[LDA] InTe (Pnnm, no. 58): volume of the conventional unit cell = 236.0 Å³, number of formula units Z = 4, volume per atom = 29.50 Å³
[r2SCAN] TiCrBN (Cmcm, no. 63): unit-cell volume (16 atoms) = 141.6 Å³
[PBEsol] Pb₅Zn₂Se₃Te₄ (Imm2, no. 44): conventional cell volume (28 atoms) = 793.1 Å³
[PBEsol] β-CuSe: cell volume (24 atoms) = 456.7 Å³
[SevenNet-l3i5 (machine-learned potential)] VTaC₂ (R3̄m, no. 166): cell volume V (hexagonal axes) = 122.3 Å³, number of formula units Z = 3
[PBEsol] Zn₂TiSe₂S₂ (Fmm2, no. 42): volume of the conventional unit cell = 632.9 Å³, number of formula units Z = 4
[rVV10] rock-salt PbSe: unit-cell volume = 238.9 Å³, number of atoms in the cell = 8
[HSE06] SrLa2Te2F4 (I4/mmm): conventional cell volume = 380.7 Å³, number of formula units Z = 2
[r2SCAN] KNaPa₂S₅ (I4/mcm, no. 140): unit cell volume (36 atoms) = 881.6 Å³, volume per atom = 24.49 Å³
[HSEsol] K₂SrBr₄ (I4̄2d, no. 122): volume of the conventional unit cell (Z = 4) = 871.9 Å³
[r2SCAN+rVV10] AgSn₂Sb₃ (Cc, no. 9): cell volume V (24 atoms) = 805.7 Å³
[PBEsol] MnZr3O (Cmcm): conventional cell volume = 313.7 Å³, number of atoms in the cell = 20
[WC] AuIn2 (Fm-3m): cell volume (12 atoms) = 281.2 Å³
[r2SCAN] Mn₃Sn₂ (Pnma, no. 62): volume of the unit cell = 369.2 Å³, number of formula units Z = 4
[r2SCAN] orthorhombic SrSnO₃ (Pnma, no. 62): unit cell volume = 265.0 Å³, number of formula units Z = 4
[rev-vdW-DF2] CdGe₂O₂Cl₂ (C2/m, no. 12): unit cell volume = 270.8 Å³, number of atoms in the cell = 14
[r2SCAN] FePt8 (I4/mmm): cell volume = 270.2 Å³, number of formula units Z = 2
[r2SCAN] Nb5Ir4Rh (P4/mmm): conventional cell volume (Z = 1) = 158.0 Å³
[r2SCAN] PaTaC₂ (R3̄m, no. 166): volume of the unit cell (hexagonal axes, 12 atoms) = 160.6 Å³
[LDA] Cu2ZnI4 (P-42m): unit cell volume (Z = 1) = 199.4 Å³, volume per atom = 28.49 Å³
[r2SCAN] Sc2Mn2Co3Ni (P-4m2): cell volume (Z = 1) = 108.3 Å³, volume per atom = 13.54 Å³
[PBEsol] SnMg₃Hf₄O₁₂ (Im3̄, no. 204): unit-cell volume = 471.2 Å³, number of atoms in the cell = 40
[PET-OMat-S+D3(BJ) (machine-learned potential)] VSn₄S₁₀ (C2/m, no. 12): conventional cell volume (Z = 2) = 646.2 Å³, volume per atom = 21.54 Å³
[PBEsol] W₂Co₃Cu (R3̄m, no. 166): cell volume V (hexagonal axes) = 213.0 Å³, number of formula units Z = 3